Simulation summary

crystal & space group & method & unit cell volume [Å³] & number of atoms in the cell \\
\hline
AgNa$_4$F$_3$Br$_2$ & Immm & DFT-PBEsol & 364.8 & 20 \\